First-principles data

HfNbCN (space group P4/mmm) was studied in PBEsol, where its volume of the conventional unit cell equals 45.02 Å³ and its number of atoms in the cell equals 4.

intermetallic Zr₆PdZn (space group Pm-3) was studied in SevenNet-0 (machine-learned potential), where its cell volume V equals 166.3 Å³ and its number of formula units Z equals 1.

Within r²SCAN+rVV10, Ti2SeS2 (space group P21/m) is found to have a conventional cell volume (Z = 2) of 183.3 Å³.

Au4Sn2BiSb (space group F222) was studied in PET-MAD-S 1.6 (machine-learned potential) (remark: doubtful: it relaxed to a cell whose proportions differ from the given one's by over 8%), where its conventional cell volume equals 760.1 Å³ and its number of formula units Z equals 4.

Ga₃Al₃N₅P (space group Pmm2) was studied in r2SCAN, where its cell volume V equals 146.1 Å³ and its number of formula units Z equals 1.

Within HSE06, the strontium palladium oxide Sr₂PdO₃ (space group Immm) is found to have a cell volume of 180.2 Å³, a number of atoms in the cell of 12 and a volume per atom of 15.02 Å³.

Within SevenNet-0 (machine-learned potential), the hafnium zirconium molybdenum nitride Hf₆ZrMoN₄ (space group Imm2) is found to have a conventional cell volume (24 atoms) of 365.9 Å³.

Within r²SCAN+rVV10, intermetallic IrRh (space group P-6m2) is found to have a cell volume (2 atoms) of 27.98 Å³.

Within LDA, intermetallic Pd₃Cu₂ (space group R-3m) is found to have a unit cell volume (hexagonal axes, Z = 3) of 194.6 Å³.

Within r2SCAN, Ge₂Te₃ (space group P-31c) is found to have a unit cell volume (Z = 4) of 722.6 Å³.

Within r²SCAN+SOC, ordered Cd₀.₂₅Hg₀.₇₅Se₀.₇₅Te₀.₂₅ (space group R3m) is found to have a unit cell volume (hexagonal axes, 24 atoms) of 734.0 Å³.

Within r2SCAN, intermetallic Ti₅Nb₂Co₂Pd (space group P4/mbm) is found to have a cell volume V of 315.8 Å³ and a number of atoms in the cell of 20.

Rb2Mn5O8 (space group C2) was studied in r2SCAN, where its conventional cell volume (30 atoms) equals 470.7 Å³.

the scandium tantalum vanadium oxide Sc₂TaVO₈ (space group I-4) was studied in PET-MAD-S 1.6 (machine-learned potential), where its cell volume V equals 257.1 Å³ and its number of atoms in the cell equals 24.

Within PBEsol, the calcium zinc nitride CaZn₂N₂ (space group P-3m1) is found to have a cell volume V (Z = 1) of 60.30 Å³.

Within B3LYP, CuBS₂ (space group I-42d) is found to have a volume of the conventional unit cell of 236.5 Å³ and a number of formula units Z of 4.